Simulation summary

HSE06 gives orthorhombic CaZrO3 [Pnma] (+1.6% biaxial strain in the (010) plane) a longest distance from Zr to its first shell of neighbours of 2.123 Å and a strain normal to the (010) plane of -0.907 %.